Simulation summary

O12Rh2Se4Sr [P2/m], absolute temperature 600 K by r²SCAN -> frequency ω at which the normalized cumulative κ_L reaches 50% 58 cm^-1, frequency ω at which the normalized cumulative κ_L reaches 90% 226 cm^-1
a-SiO1.71N0.19/tungsten disulfide monolayer heterojunction by dielectric-dependent PBE0 (remark: a learned potential made the glass; this method failed its lab check) -> calculated gate dielectric bandgap 8.546 eV
NaSm3SiS7 [P63] by r²SCAN -> average Bader volume per Na atom 7.5 Å3, average Bader volume per Sm atom 17.8 Å3, average Bader volume per Si atom 5.4 Å3, average Bader volume per S atom 27.1 Å3
CaCu3Ga2O12Ta2 [Pn-3] by r²SCAN -> shortest Cu–O distance 1.97 Å, shortest Ga–O distance 1.98 Å, shortest Ta–O distance 1.99 Å, shortest Ca–O distance 2.62 Å
NaHSe [P4/nmm] by RPA@r2SCAN (remark: doubtful: it includes the strain energy of another functional's geometry) -> formation energy per atom -0.7 eV atom⁻¹ [experimental value: NaHSe (II, R-3m): formation enthalpy = -27.8 kcal/mol]
calcium magnesium nitride (0001) (P-3m1) contacted by copper(100) (Fm-3m) by r2SCAN+rVV10 with HSE06 band edges (remark: this method failed a lab check: a barrier's change between two metals on one substrate) -> Schottky barrier Φ_n 2.12 eV, Schottky barrier Φ_p 1.18 eV
AgS3Sn2Te [R-3m] by HSE06+SOC -> undoped Seebeck coefficient α at 300 K (scattering rate ∝ DOS) -753 μV K⁻¹, undoped Seebeck coefficient α at 600 K (scattering rate ∝ DOS) -350 μV K⁻¹, undoped Seebeck coefficient α at 900 K (scattering rate ∝ DOS) -226 μV K⁻¹
IO2SrY [I4mm] by PBEsol -> C11 113.7 GPa, C12 32.66 GPa, C13 18.63 GPa, C33 52.37 GPa, C44 -6.01 GPa
Mo3Sc2Si4 [P21/c] by r²SCAN -> first-neighbor distance r(Si–Si) 2.44 Å, shortest Mo–Si distance 2.49 Å, shortest Sc–Si distance 2.70 Å
BaPtZnIn2 [P4/nmm] by r²SCAN -> L* 84, redness (a*) -4, CIELAB b* (+ yellow, − blue) 13, C*_ab 14
Lu2S3 [Pnma], +2% uniaxial strain along [001], other dimensions held by PBEsol -> average electron effective mass 0.41 mₑ
Cr10MoW [Pmmm], periodic 1/1 multilayer by SevenNet-0 (machine-learned potential) -> atomic volume 12 Å^3/atom